DFT results

## BaAlSi (P-6m2), on the lattice of BaAlGe
GGA-PBEsol results
nearest-neighbor distance averaged over all atoms: 2.855 Å
avg. NN distance at the Si site (3 neighbors): 2.502 Å

## InScN₂ (P4/mmm), shear strain of +1.2% between the [001] and [110] directions
GGA-PBEsol results
nearest-neighbor distance averaged over all atoms: 2.272 Å
smallest first-neighbour distance of indium: 2.272 Å
maximum first-shell In–neighbour separation r_max: 2.300 Å

## TaNbWSe4S2 (Cm), sheet, 1 layer
PBE+D3(BJ) results
nearest-neighbor distance averaged over all atoms: 2.492 Å
thickness d from the bottommost to the topmost atom: 3.519 Å
lattice constant a: 3.344 Å
b lattice parameter: 17.36 Å

## D019 MgCd3 (P63/mmc), (0001) surface, 5.0 Å film
GGA-PBEsol results
nearest-neighbor distance averaged over all atoms: 3.067 Å
height difference between the highest and lowest nuclei in the film: 2.668 Å
separation of the closest pair of atoms: 3.064 Å

## IrSrBa₂O₆ (Fm3̄m), uniaxially strained by -3% along [001], zero transverse strain
GGA-PBEsol results
remark: not the ground state
nearest-neighbor distance averaged over all atoms: 2.155 Å
smallest first-neighbour distance of strontium: 2.247 Å
maximum first-shell Sr–neighbour separation r_max: 2.332 Å

## Hg₂SSe (010) (Cm), 8.5 Å thick film
GGA-PBEsol results
nearest-neighbor distance averaged over all atoms: 2.520 Å
height difference between the highest and lowest nuclei in the film: 6.876 Å
separation of the closest pair of atoms: 2.396 Å

## Mo₂SeS₂Te, isolated sheet
GGA-PBEsol results
nearest-neighbor distance averaged over all atoms: 2.460 Å
thickness d from the bottommost to the topmost atom: 3.548 Å
lattice constant a: 3.260 Å
b lattice parameter: 5.613 Å
mean interatomic distance between sulfur and its 3 nearest neighbouring atoms: 2.396 Å
mean interatomic distance between selenium and its 3 nearest neighbouring atoms: 2.517 Å

## AlCuPt₂ (P3m1), constrained to the Ag₂CuAl lattice
GGA-PBEsol results
nearest-neighbor distance averaged over all atoms: 2.624 Å
avg. NN distance at the Pt site (12 neighbors): 2.821 Å

## ZrHfSi₂, film, in (001) orientation,, roughly 12 angstroms thick, using the ordered phase's crystallographic axes, outermost zirconium atoms replaced by scandium
GGA-PBEsol results
nearest-neighbor distance averaged over all atoms: 2.544 Å
thickness d from the bottommost to the topmost atom: 11.16 Å
substituent–host nearest-neighbor distance in the film: 2.619 Å

## AgZr (P4/nmm), constrained to the TiAg lattice
GGA-PBEsol results
nearest-neighbor distance averaged over all atoms: 2.792 Å
avg. NN distance at the Zr site (12 neighbors): 2.910 Å

## Al₂NP (112̄0) (P3m1), 6.9 Å thick film
LDA results
nearest-neighbor distance averaged over all atoms: 1.952 Å
height difference between the highest and lowest nuclei in the film: 6.318 Å
separation of the closest pair of atoms: 1.800 Å

## Ag₃Pd (112̄0) (P6̄m2), 7.0 Å thick film
r²SCAN results
nearest-neighbor distance averaged over all atoms: 2.761 Å
height difference between the highest and lowest nuclei in the film: 5.696 Å
separation of the closest pair of atoms: 2.629 Å

## Sc2InAl3N6 (P31m), (10-10) surface, 9.8 Å film
GGA-PBEsol results
nearest-neighbor distance averaged over all atoms: 1.913 Å
height difference between the highest and lowest nuclei in the film: 8.530 Å
separation of the closest pair of atoms: 1.814 Å

## AlWZrC (P6₃mc), constrained to the NbWAlC lattice
GGA-PBEsol results
nearest-neighbor distance averaged over all atoms: 2.278 Å
avg. NN distance at the Zr site (3 neighbors): 2.211 Å

## cubic TiC, (110) biaxial strain, ε∥ = +1.6%, ε⊥ = 0
GGA-PBEsol results
nearest-neighbor distance averaged over all atoms: 2.164 Å
smallest first-neighbour distance of titanium: 2.164 Å
maximum first-shell Ti–neighbour separation r_max: 2.181 Å

## ScYN₂ (P3m1), constrained to the YAlN₂ lattice
GGA-PBEsol results
nearest-neighbor distance averaged over all atoms: 2.048 Å
avg. NN distance at the Sc site (4 neighbors): 2.047 Å